At the HSE06 with spin-orbit coupling level, Bi₂PoSe₂ (space group R3̄m) shows a SOC-included electronic gap at the HSE06 level of 0.02 eV and a HSE06 topologically non-trivial gap of 0.00 eV.